Crystal; Space group; Functional; Result
La2ZnIn3; Cm; r2SCAN meta-GGA; "distance to the convex hull 13 meV atom⁻¹; cohesive energy E_c 3.38 eV/atom; DOS at E_F 0.34 per eV per atom; γ_bare 4.80 mJ/(mol K²); density 7.08 g/cm^3"
β-OsP4; P-1; r2SCAN meta-GGA; "heat capacity at 50 K and constant volume 10.0 J/(mol K); heat capacity at 100 K and constant volume 36.5 J/(mol K); heat capacity at 200 K and constant volume 80.0 J/(mol K); heat capacity at 298 K and constant volume 100.0 J/(mol K); heat capacity at 600 K and constant volume 117.5 J/(mol K); heat capacity at 1000 K and constant volume 122.0 J/(mol K)"
tetragonal Y2RuZn4; P4/nmm; r2SCAN meta-GGA; "distance to the convex hull 0.0 meV atom⁻¹; cohesive energy E_c 3.35 eV/atom; DOS at E_F 0.13 per eV per atom; γ_bare 2.24 mJ/(mol K²); density 7.12 g/cm^3"
monoclinic EuTc(PO4)2; C2/m; r2SCAN meta-GGA; "distance to the convex hull 0.0 meV atom⁻¹; cohesive energy E_c 5.66 eV/atom; DOS at E_F 0.28 per eV per atom; γ_bare 8.0 mJ/(mol K²); density 4.78 g/cm^3"